DFT results

- indium lead silicide (InPbSi) (P63/mmc): SCAN unit cell volume 145.5 Å³, number of atoms in the cell 6, volume per atom 24.25 Å³
- zinc-blende GaSb (F-43m): PET-MAD-S 1.6 (machine-learned potential) unit cell volume (8 atoms) 231.3 Å³, volume per atom 28.91 Å³
- perovskite NiLiH3: MS1 unit cell volume (5 atoms) 33.71 Å³
- barium ruthenium silicide (BaRuSi) (Cmcm): r2SCAN+rVV10 unit cell volume 348.0 Å³, number of formula units Z 4
- delafossite InCuO2 (R-3m): DFT-PBEsol unit cell volume (hexagonal axes) 164.2 Å³, number of formula units Z 3
- nickel titanium nitride (NiTi5N3) (P4/mmm): DFT (r2SCAN) unit cell volume (9 atoms) 102.1 Å³
- LaCuBi2 (P4/nmm): hybrid DFT (HSE06) unit cell volume (8 atoms) 213.4 Å³, volume per atom 26.67 Å³
- chromium iron arsenide (CrFe3As3) (Pnma): r2SCAN+rVV10 unit cell volume (Z = 4) 418.3 Å³
- intermetallic ZnInAl10 (C2/m): MACE-MPA-0 (machine-learned potential) unit cell volume 412.7 Å³, number of atoms in the cell 24
- Bi2WO6 (P2/c): hybrid DFT (HSE06) unit cell volume 522.4 Å³, number of formula units Z 4
- BiSrAsO6 (P312): BEEF-vdW unit cell volume (9 atoms) 134.7 Å³
- Pt4GeSi3 (Pm): PET-OMat-S (machine-learned potential) unit cell volume 125.6 Å³, number of atoms in the cell 8, volume per atom 15.70 Å³
- CrB-type TaB: DFT (r2SCAN) unit cell volume 90.06 Å³, number of formula units Z 4
- intermetallic ThCu3 (Cmcm): vdW-DF-cx unit cell volume 267.5 Å³, number of atoms in the cell 16
- GeSi5C6 (P3m1): r2SCAN+D3(BJ) unit cell volume 125.9 Å³, number of formula units Z 1
- In2GeS4 (C2/m): DFT (r2SCAN) unit cell volume 313.0 Å³, number of atoms in the cell 14, volume per atom 22.36 Å³
- intermetallic Ba2NiPt4Sn3 (P-4m2): DFT (r2SCAN) unit cell volume 232.5 Å³, number of formula units Z 1
- hexagonal NiS: PET-OMat-S (machine-learned potential) unit cell volume 53.30 Å³, number of formula units Z 2
- In2B2PSbAs2 (Pm): DFT (r2SCAN) unit cell volume 166.5 Å³, number of formula units Z 1, volume per atom 20.81 Å³
- LuV2 (P6/mmm): hybrid DFT (HSE06) unit cell volume (Z = 1) 53.02 Å³
- Be2ZnI4Br2 (Ibam): rev-vdW-DF2 unit cell volume (36 atoms) 1202 Å³, volume per atom 33.40 Å³
- AlB2-type ZrB2: revPBE+D3 unit cell volume 29.67 Å³, number of formula units Z 1, volume per atom 9.890 Å³
- Ti3Sb (Pm-3n): DFT-PBEsol unit cell volume 136.7 Å³, number of formula units Z 2, volume per atom 17.09 Å³
- HT-clinoenstatite MgSiO3: PET-MAD-S 1.6 (machine-learned potential) unit cell volume (40 atoms) 430.5 Å³, volume per atom 10.76 Å³